First-principles data

rhombohedral BiSc<sub>3</sub>(BO<sub>3</sub>)<sub>4</sub> (R3) | r²SCAN | electron self-trapping energy 1.14 eV | depth of the electron polaron state below the conduction band minimum 2.66 eV | self-trapping energy E<sub>ST</sub> of an electron polaron on a metal or metalloid atom 1.14 eV